Formula	Symmetry	System	Functional	Remark	Result	experiment
LaCuSe₂	P2₁/c	-	r2SCAN meta-GGA	-	density 6.40 g/cm³; energy above competing phases -17 meV/atom; cohesive energy 4.76 eV/atom	density = 6.65 g/cm³ (monoclinic, X-ray)
NbRu₂Al	P4/mmm	-	DFT-LDA	without LO-TO splitting	top optical phonon 376 cm⁻¹	-
chalcopyrite-type zinc tin antimonide	-	-	HSE06 hybrid DFT	-	volume 31.7 Å³ per atom	-
ZrNi₂Ga₅	I4/mmm	-	r2SCAN meta-GGA	-	volume 14.5 Å³ per atom	-
Ni₃O	P6₃22	-	DFT (PBE)	-	net moment 0.62 μB per atom	-
Cs2NiCl5	P4/mmm	-	r2SCAN meta-GGA	-	energy of formation -1.59 eV per atom	-
RbBiF₄	R3̄m	-	r2SCAN meta-GGA	-	density 5.61 g/cm³; energy above competing phases 22 meV/atom; cohesive energy 3.83 eV/atom	RbBiF4 (Fm-3m): density = 6.3 g/cm³
Mo2BC	Cmcm	no spin	r2SCAN meta-GGA	-	density 8.63 g/cm³; cohesive energy 6.55 eV/atom; states at Fermi level 0.363 per eV per atom	Mo2BC (Cmcm): density = 8.74 g/cm³ (from unit cell)
WMoS2Te2	Cm	sheet, 1 layer	r2SCAN+D3(BJ)	-	cleavage energy 0.53 J/m²	-
Na₂ZnS₂	Ibam	-	r2SCAN+rVV10	-	energy of formation -1.17 eV per atom	-
SiC (silicon carbide)	P3m1	+2% uniaxial strain along [1-100]	PET-OMAD-S (machine-learned potential)	-	mean lattice thermal conductivity at 300 K 273.5 W/(m K); lattice thermal conductivity across the c axis at 300 K 310.9 W/(m K); lattice thermal conductivity along the c axis at 300 K 198.9 W/(m K); mean lattice thermal conductivity at 300 K with a single isotope of each element 304.4 W/(m K)	SiC (6H, P63mc): thermal conductivity = 4.9 W/(cm K) (293 K, doping 1e17 cm-3); unstrained SiC (6H, P63mc): thermal conductivity = 490 W/(m K) (single crystal, in the basal plane, 300 K, high purity), thermal conductivity = 273 W/(m K) (single crystal, along c, 300 K, semi-insulating)
Nb₂MoCN₂	P6̄m2	-	DFT (PBEsol)	-	volume 10.6 Å³ per atom	-
CsHF₂ (cesium bifluoride)	Pmn2₁	gap: G0W0	the Bethe-Salpeter equation (on r2SCAN's bands)	-	binding energy of the lowest singlet exciton by the Bethe-Salpeter equation 1.762 eV; height of the first bright exciton above the lowest singlet 80 meV; total oscillator strength of the first bright exciton 0.19 per nm³; height of the lowest singlet exciton above the lowest triplet 160.0 meV	-
Hg₂Ta₂O₇	Fd3̄m	-	r2SCAN meta-GGA	-	net moment 0.00 μB per atom	-
ScGe2SbS5	P3m1	sheet, 1 layer	rev-vdW-DF2	-	cleavage energy 0.37 J/m²	-
rock-salt HfC	Fm-3m	-	DFT (PBEsol)	-	bulk modulus 255 GPa	bulk modulus = 241 GPa (298 K)
KF₂	P4/mmm	-	DFT (PBE)	-	density 2.31 g/cm³; energy above competing phases 25 meV/atom; cohesive energy 2.94 eV/atom	-
2H-SnS2	P-3m1	-	HSE06 hybrid DFT	-	calculated smallest direct gap 2.682 eV	smallest direct gap = 2.88 eV (CdI2 type, single crystal, forbidden direct transitions, optical absorption)
BaLaPt2	P21/m	-	r2SCAN meta-GGA	-	density 10.05 g/cm³; energy above competing phases 4 meV/atom; cohesive energy 5.41 eV/atom; states at Fermi level 0.51 per eV per atom	-
SbH₃ (stibine)	P2₁3	-	r2SCAN+D4	-	net moment 0.00 μB per atom	-
Zn₂Sn₂AsP₃	P3m1	-	r2SCAN meta-GGA	-	density 4.77 g/cm³; energy above competing phases 61 meV/atom; cohesive energy 3.02 eV/atom	-
RhPb2	I4/mcm	-	r2SCAN+rVV10	-	net moment 0.00 μB per atom	-
CuScTe2	P21/m	temperature: 300	self-consistent phonons (a learned potential corrected by r2SCAN, on DFT's structure as the potential relaxed it when warm)	-	lowest static frequency in the superlattice at 300 K by SCPH in a potential corrected to r2SCAN 29 cm⁻¹; static frequency of the softest mode that doubles the cell at 300 K by SCPH in a potential corrected to r2SCAN 33 cm⁻¹; static frequency of the lowest optical mode at Γ at 300 K by SCPH in a potential corrected to r2SCAN 62 cm⁻¹; static frequency of the lowest optical mode at Γ, if it's polar, at 300 K by SCPH in a potential corrected to r2SCAN 62 cm⁻¹; anharmonicity σ at 300 K by SCPH in a potential corrected to r2SCAN 0.27; volume at 300 K by SCPH in a potential corrected to r2SCAN 26.56 Å³ per atom	-
Mn₆GaAlC₂	P4/mmm	-	r2SCAN meta-GGA	-	density 6.00 g/cm³; energy above competing phases -27 meV/atom; cohesive energy 4.29 eV/atom; states at Fermi level 0.36 per eV per atom	-